{"compound": "Hf6BP2", "space_group": "P-62m", "method": "r2SCAN", "D(E_F) [per eV per atom]": 0.22}
{"compound": "Ac3PbTe2", "space_group": "#71", "method": "r2SCAN+rVV10", "D(E_F) [per eV per atom]": 0.34}
{"compound": "Ti2Bi2Sr2OF2", "space_group": "#139", "method": "r2SCAN", "D(E_F) [per eV per atom]": 0.059}
{"compound": "K4Pa3PuTe8", "space_group": "R-3m", "method": "r2SCAN+rVV10", "D(E_F) [per eV per atom]": 0.50}
{"compound": "Sn2MgSc2", "space_group": "#127", "method": "r2SCAN", "D(E_F) [per eV per atom]": 0.37}
{"compound": "AlGa2AgBa", "space_group": "#119", "method": "r2SCAN", "D(E_F) [per eV per atom]": 0.37}
{"compound": "Ga3Pd2Sc2Ge", "space_group": "#8", "method": "r2SCAN", "D(E_F) [per eV per atom]": 0.26}
{"compound": "In2AgTi", "space_group": "#123", "method": "r2SCAN", "D(E_F) [per eV per atom]": 0.43}
{"compound": "Mo2N", "space_group": "#166", "method": "r2SCAN", "D(E_F) [per eV per atom]": 0.53}
{"compound": "Mg2Hg", "space_group": "Pnma", "method": "r2SCAN", "D(E_F) [per eV per atom]": 0.34}
{"compound": "GaCu3Y4", "space_group": "#25", "method": "r2SCAN", "D(E_F) [per eV per atom]": 0.76}
{"compound": "Y3RuGa3Si2", "space_group": "P-62m", "method": "r2SCAN", "D(E_F) [per eV per atom]": 0.34}
{"compound": "Sc2Mo4Si5", "space_group": "Ibam", "method": "r2SCAN", "D(E_F) [per eV per atom]": 0.46}
{"compound": "Ga3La2Ge4", "space_group": "#64", "method": "r2SCAN", "D(E_F) [per eV per atom]": 0.25}
{"compound": "AlAg2La8", "space_group": "#12", "method": "r2SCAN", "D(E_F) [per eV per atom]": 0.82}
{"compound": "Al2Zn9Sr3", "space_group": "#71", "method": "r2SCAN", "D(E_F) [per eV per atom]": 0.38}
{"compound": "AlBe2Zr2", "space_group": "#127", "method": "r2SCAN", "D(E_F) [per eV per atom]": 0.53}
{"compound": "Pd5Pt4Zn", "space_group": "Pmmm", "method": "r2SCAN", "D(E_F) [per eV per atom]": 1.37}
{"compound": "AlTa2Hf2C3", "space_group": "#194", "method": "r2SCAN", "D(E_F) [per eV per atom]": 0.30}
{"compound": "Ga3Mg2Y", "space_group": "#164", "method": "r2SCAN", "D(E_F) [per eV per atom]": 0.43}
{"compound": "ScNiAl3", "space_group": "P21/m", "method": "r2SCAN", "D(E_F) [per eV per atom]": 0.41}
{"compound": "Pt3HfSc2Ge3", "space_group": "#38", "method": "r2SCAN", "D(E_F) [per eV per atom]": 0.59}
{"compound": "Hf6CuP2", "space_group": "P-62m", "method": "r2SCAN", "D(E_F) [per eV per atom]": 0.66}
{"compound": "InZn4Se5", "space_group": "#160", "method": "r2SCAN+rVV10", "D(E_F) [per eV per atom]": 0.099}